AgZnPS4 [Pna21], aluminum substituting for zinc, defect formation energy minimized over growth conditions | r²SCAN with HSE06 band edges (remark: further charges may be stable) | ΔH_f (E_F = E_VBM + E_g/2): 1.01 eV